Simulation summary

Ti2MoPt (P4/mmm) by EAM (force field) -> unit cell volume (4 atoms) 65.75 Å³, volume per atom 16.44 Å³
chalcopyrite CuInSe2 by HSE06 -> unit cell volume 398.1 Å³, number of formula units Z 4
Zn2Ge3 (C2/m) by HSE06 -> unit cell volume 179.1 Å³, number of atoms in the cell 10
TiSiO4 (Pmn21) by PBEsol -> unit cell volume 109.1 Å³, number of atoms in the cell 12, volume per atom 9.094 Å³